Computed values

Ga in place of Ge at the interface of TiGe2(010) on Ge(001), 1.24×10¹⁴ per cm² by r2SCAN meta-GGA (remark: the Fermi level reaches a band edge; an idealized interface; this method failed its lab check) → electron barrier 0.38 eV, hole barrier -0.03 eV
film of rhombohedral NiS(02-21) on tetragonal AgTaF6(110) by r²SCAN+rVV10 with HSE06 band edges (remark: this method failed a lab check: a barrier's change between two metals on one substrate) → electron barrier 2.99 eV, hole barrier 2.21 eV
CrB on Si(111) by r²SCAN with HSE06 band edges (remark: this method failed its lab check) → electron barrier 0.57 eV, hole barrier 0.55 eV
film of tetragonal CuAl2(211) on α-CdP2(100) by r²SCAN+rVV10 with HSE06 band edges (remark: this method failed a lab check: a barrier's change between two metals on one substrate) → electron barrier 1.04 eV, hole barrier 1.08 eV
IrSi on Si(001) by r²SCAN with HSE06 band edges (remark: this method failed its lab check) → electron barrier 0.65 eV, hole barrier 0.47 eV; vs expt.: IrSi on Si: Schottky barrier for electrons 0.93 eV (n-type), Schottky barrier for holes 0.15 eV (p-type)
Ti2Pd3 on diamond(111) by r²SCAN with HSE06 band edges (remark: this method failed its lab check) → electron barrier 3.85 eV, hole barrier 1.44 eV
4H-SiC with an a-CaHfO3 overlayer by r²SCAN with hybrid band edges (remark: a learned potential made the glass; this method failed a lab check: barrier for electrons) → electron barrier 0.283 eV
InP(110)/PtSi interface by r²SCAN with HSE06 band edges (remark: this method failed a lab check: a barrier's change between two contacts on one III–V crystal; this method failed a lab check: a barrier's change between two nitrides or other such compounds on Si or Ge) → electron barrier 0.351 eV, hole barrier 0.985 eV
film of rhombohedral Bi(01-12) on orthorhombic Si2N2O(010) by r²SCAN+rVV10 with HSE06 band edges (remark: this method failed a lab check: a barrier's change between two metals on one substrate) → electron barrier 4.51 eV, hole barrier 2.14 eV
film of hexagonal V2AlC(0001) on hexagonal LiO(11-20) by r²SCAN+rVV10 with HSE06 band edges (remark: this method failed a lab check: a barrier's change between two metals on one substrate) → electron barrier 1.57 eV, hole barrier 2.79 eV
Pnnm NiSb2(101) on Fm-3m RbF(100) by r²SCAN+rVV10 with HSE06 band edges (remark: this method failed a lab check: a barrier's change between two metals on one substrate) → electron barrier 4.75 eV, hole barrier 2.99 eV
ZnO(10-10)/V interface by r²SCAN with HSE06 band edges (remark: this method failed its lab check) → electron barrier -0.29 eV, hole barrier 2.79 eV
film of Sc(0001) on layered boron nitride-type BN(0001) by r²SCAN+rVV10 with HSE06 band edges → electron barrier 2.02 eV
substitutional P on the Si site at the C54-TiSi2(311)/Si(111) interface, sheet concentration of 1.3×10¹⁴ atoms/cm² by HSE06 hybrid DFT (remark: an idealized interface; the same calculation in r2SCAN failed its lab check) → electron barrier 0.36 eV, hole barrier 0.79 eV
Ge(111)/Ni2Ga3 interface by r²SCAN with HSE06 band edges (remark: this method failed its lab check) → electron barrier 0.48 eV, hole barrier 0.17 eV
film of Pt3Sn(111) on SnO2(110) by r²SCAN+rVV10 with HSE06 band edges → electron barrier 0.20 eV
film of bcc Na(110) on perovskite GdGaO3(100) by r²SCAN+rVV10 with HSE06 band edges (remark: this method failed a lab check: a barrier's change between two metals on one substrate; 4f levels left out) → electron barrier 1.69 eV, hole barrier 4.13 eV
GaN with an a-Sn0.6Si0.4O2 overlayer by r²SCAN with hybrid band edges (remark: a learned potential made the glass; this method failed a lab check: barrier for electrons) → electron barrier -0.202 eV
film of cubic CoSi(110) on trigonal Te(10-10) by r²SCAN+rVV10 with HSE06 band edges (remark: this method failed a lab check: a barrier's change between two metals on one substrate) → electron barrier 0.552 eV, hole barrier -0.140 eV
Fd-3m LaRh2(110) on F-43m CdSe(110) by r²SCAN+rVV10 with HSE06 band edges (remark: this method failed a lab check: a barrier's change between two metals on one substrate) → electron barrier -0.31 eV, hole barrier 1.70 eV
P63/mmc Pm(0001) on P63/mmc InSe(0001) by r²SCAN+rVV10 with HSE06 band edges (remark: this method failed a lab check: a barrier's change between two metals on one substrate; 4f levels left out) → electron barrier 0.54 eV, hole barrier 0.58 eV
film of bcc W(111) on trigonal La2O3(0001) by r²SCAN+rVV10 with HSE06 band edges (remark: this method failed a lab check: a barrier's change between two metals on one substrate) → electron barrier 1.73 eV, hole barrier 3.54 eV
AlGaN2(0001)/ZrIr3 interface by r²SCAN with HSE06 band edges (remark: this method failed its lab check) → electron barrier 2.33 eV, hole barrier 1.86 eV
monolayer MoSSe (S side down) on Td-WTe2 by r²SCAN+rVV10 with HSE06 band edges (remark: this method failed a lab check: a barrier's change between two contacts, against spectra) → electron barrier 0.251 eV, hole barrier 1.696 eV